Simulation summary

La2Pd5Au12 [R-3m] | linear response in r2SCAN | electron-phonon coupling λ: 0.31